Computed values

CdMg2O3 (space group Immm, no. 71) was studied in HSE06, where its calculated smallest valence-to-conduction band separation at the same k-point equals 4.20 eV and its density equals 5.42 g cm⁻³.